β-strontium cyanamide (R-3m), Cu interstitial
functional: r2SCAN with HSE06 band edges
remark: further charges may be stable
transition level above valence band (+2/+1): 0.04 eV
transition level below conduction band (+2/+1): 4.34 eV
transition level above valence band (+1/-1): 3.40 eV
transition level below conduction band (+1/-1): 0.98 eV

SrBi(BO3)2 (C2/c)
functional: DFT (r2SCAN)
elastic constant (C11): 141 GPa
elastic constant (C12): 101 GPa
elastic constant (C13): 72.5 GPa
elastic constant (C22): 172 GPa
elastic constant (C23): 36.0 GPa
elastic constant (C33): 129 GPa

C24H24CuN6O8S2 (P-1)
functional: r2SCAN+rVV10
mean Bader charge (N): -0.74 e
mean Bader charge (H): 0.25 e
mean Bader charge (Cu): 1.21 e
mean Bader charge (C): 0.06 e
mean Bader charge (O): -1.37 e
mean Bader charge (S): 3.38 e

Zn3P2S8 (P-4n2), Fe-on-Zn substitution, lattice site 4h, frac. coords 0 0.5 0.02, in the growth limit where the defect forms most readily
functional: r2SCAN with HSE06 band edges
remark: further charges may be stable
formation energy with Fermi level in mid gap: 0.34 eV

magnesium dimolybdate (P21/c), (100) slab, outermost layer O, subsurface O and Mo, from the bulk band edges
functional: DFT (r2SCAN)
surface ionization energy: 9.63 eV

CuAlGeS4 (I-4), antisite Al on the Ge sublattice
functional: hybrid DFT (HSE06)
remark: further charges may be stable
transition level above valence band (0/-1): 0.49 eV
transition level below conduction band (0/-1): 2.48 eV

ordered CdTe0.25Se0.75 (P-43m)
functional: r2SCAN+rVV10
computed least direct gap: 0.93 eV
computed band gap with spin-orbit coupling: 0.77 eV

Ca5TaN5 (Pbcm)
functional: hybrid DFT (HSE06)
computed least direct gap: 2.59 eV
computed band gap with spin-orbit coupling: 2.51 eV
computed least direct gap with spin-orbit coupling: 2.59 eV

Ca5Sn2As6 (Pbam), Pm on Ca's site, site 4g at 0.13 0.57 0, in the growth that favours it most
functional: r2SCAN+rVV10 with HSE06 band edges
remark: further charges may be stable
formation energy with Fermi level at valence band top (charge +1): 0.28 eV
formation energy with Fermi level at valence band top (charge 0): 1.07 eV

UPtIn (P-62m), (10-10) slab, slab thickness = 18.9 Å
functional: DFT (LDA)
density of states within about 0.2 eV of the Fermi level: 2.518 states/eV per atom
spin polarisation near the Fermi level: 75.06 %
largest spin moment on one atom: 2.180 μB

Ca2MgBi2 (Ibam)
functional: r2SCAN+rVV10
nearest neighbours (Mg–Bi): 2.90 Å
nearest neighbours (Ca–Bi): 3.20 Å

Ba2Cu2CoO2S2 (I4/mmm), (001) surface, ending in half a plane of Cu over S
functional: DFT (r2SCAN)
outer atoms move out from slab middle (Cu): -0.53 Å

CsCuS2 (Cmcm)
functional: DFT (r2SCAN)
formation energy: -0.71 eV/atom

MnGe7O16 (Immm)
functional: hybrid DFT (HSE06)
computed band gap with spin-orbit coupling: 3.31 eV
density: 6.12 g/cm³
energy above competing phases: 1 meV/atom

LaRhH (Cmcm)
functional: DFT (r2SCAN)
bulk modulus: 97 GPa

Y3Pd2In4 (P-6)
functional: DFT (r2SCAN)
mean Bader basin volume (Y): 16.6 Å³
mean Bader basin volume (Pd): 25.1 Å³
mean Bader basin volume (In): 26.4 Å³

SrMn2Si2 (I4/mmm)
functional: DFT (r2SCAN)
formation energy: -0.46 eV/atom

calcium stannate (Pnma)
functional: DFT (LDA)
elastic constant C33: 263 GPa
elastic constant C44: 74.0 GPa
elastic constant C66: 95.9 GPa

CaY5Bi6 (C2/m)
functional: r2SCAN+rVV10
states at Fermi level with spin-orbit coupling: 0.21 per eV per atom

Y3Mg2Zn2 (C2/m)
functional: DFT (r2SCAN)
colour CIELAB (L*): 76
colour CIELAB (a*): 1
colour CIELAB (b*): -1
colour CIELAB (C*): 1

Pt5TlP (P4/mmm)
functional: DFT (r2SCAN)
reflectance (450 nm): 57 %
reflectance (550 nm): 58 %
reflectance (633 nm): 58 %
reflectance (650 nm): 57 %

C20H23N3O6S2 (P1)
functional: r2SCAN+rVV10
hole mass (at 10° from a): 0.89 m_e
hole mass (at 5° from b): 6.3 m_e

P-4m2 CdZnTe2(100) [zincblende (110)] on P21/c Ag2SiS3(001)
functional: r2SCAN+rVV10
work of separation: 0.34 J/m²
shortest distance across: 2.66 Å
interface dipole: 0.29 eV

Ba3RhO6 (C2/m)
functional: DFT (r2SCAN)
mean Bader charge (Ba): 1.57 e
mean Bader charge (Rh): 2.02 e
mean Bader charge (O): -1.12 e